{"formula": "La8SiBi3Te4", "sg": "R-3m", "xc": "r²SCAN+rVV10", "worst-axis resistivity scaling figure of merit ρ0 × λ [×10⁻¹⁶ Ω m²]": 26.7}
{"formula": "Hf4Si2CP", "sg": "P-3m1", "xc": "DFT-PBEsol", "remark": "without LO-TO splitting", "highest Γ-point phonon frequency [cm⁻¹]": 535}
{"formula": "Lu on top of Cd2SeTe(001)", "xc": "r²SCAN with HSE06 band edges", "remark": "this method failed a lab check: a barrier's change between two contacts on one III–V crystal; this method failed a lab check: a barrier's change between two nitrides or other such compounds on Si or Ge", "n-type SBH [eV]": -0.19, "p-type SBH [eV]": 1.28}
{"formula": "NiGa2MoO6", "sg": "C2/c", "xc": "r²SCAN+U", "principal EFG component Vzz at the Ni site [×10²¹ V/m²]": 0.58, "quadrupole asymmetry parameter for nickel": 0.81, "magnitude of the Ni quadrupole coupling constant [MHz]": 2.26, "frequency of the uppermost Ni NQR line [MHz]": 1.25, "principal EFG component Vzz at the Ga site [×10²¹ V/m²]": -4.32, "quadrupole asymmetry parameter for gallium": 0.35}